Calculated properties

formula; symmetry; functional; maximum thickness-shear-mode (TSM) coupling coefficient k² [%]; largest effective transverse piezoelectric coefficient of a clamped film [C/m2]; highest figure of merit for piezoelectric energy harvesting [GPa]
NbZnLaBaO6; P1; DFT-r2SCAN; 4.5; 1.17; 3.5
MoTeSe; R3m; r2SCAN+rVV10 and r2SCAN; 3.4; 0.75; 3.3